DFT results

crystal  symmetry  theory  remark  result
NbCo4Ge5  P4/mmm  PBEsol  another spin order may be lower  total magnetic moment 2.01 μB/formula unit
tetragonal ZnNa₄PCl₃  P4/nmm  r²SCAN+rVV10  -  magnetic moment per formula unit 0.00 μB
orthorhombic Co₆WMo  Cmmm  PBEsol+SOC  another spin order may be lower  magnetic moment 3.23 μB per formula unit
rhombohedral AuLaO₂  R-3m  r2SCAN  -  net magnetic moment per formula unit 0.00 μB
Cu2InSbO6  R3  r2SCAN  another spin order may be lower  net moment 2.0 μB per formula unit
trigonal Pt₂Ru  P-3m1  PBEsol  -  total spin moment 0.00 μB/formula unit
rhombohedral Cr₂Ti₂HfN₅  R3m  PBE  another spin order may be lower  magnetic moment per formula unit 4.11 μB
triclinic V₄SrO₁₀  P-1  r²SCAN+U  the magnetic order is undecided  net moment 2.00 μB per formula unit
Ti3NbCo4  R-3m  PBEsol  another spin order may be lower  total spin moment per formula unit 0.64 μB
Rb2CuPd2S4  Pm  r²SCAN+rVV10  -  magnetic moment per formula unit 0.00 μB
monoclinic Na₂CO₃  C2/m  PBE0  -  magnetic moment 0.00 μB/formula unit
rhombohedral Zn₂P₂Se₆  R-3  r²SCANh  -  magnetic moment per formula unit 0.00 μB